DFT results

Calculations on the (100) surface of CaSn3Se4 [Pm-3m] with r²SCAN+rVV10 yield a surface energy γ of 0.39 J m-2.